Calculated properties

1. Sr$_2$PtCuP$_2$ (space group P-6m2, No. 187): DFT (r2SCAN) E$_{hull}$ 8 meV atom⁻¹, E$_{coh}$ per atom 4.42 eV per atom, DOS at E$_F$ 0.25 per eV per atom, unrenormalized Sommerfeld coefficient γ$_0$ 3.60 mJ/(mol K²), calculated density 6.41 g/cm3, formation energy per atom including spin-orbit coupling -1.091 eV per atom
2. CaMn$_2$Si$_2$C (space group P4/mmm, No. 123): DFT (r2SCAN) E$_{hull}$ 139 meV atom⁻¹, E$_{coh}$ per atom 4.52 eV per atom, DOS at E$_F$ 0.44 per eV per atom, unrenormalized Sommerfeld coefficient γ$_0$ 6.18 mJ/(mol K²), calculated density 4.21 g/cm3